DFT results

## CaMgH2N2 in Pnnm
PET-OMat-S (machine-learned potential) results
remark: doubtful: the cell and its end members may not have kept one structure
formation energy referenced to the Ama2 phases of MgHN and CaHN: 88.86 meV atom⁻¹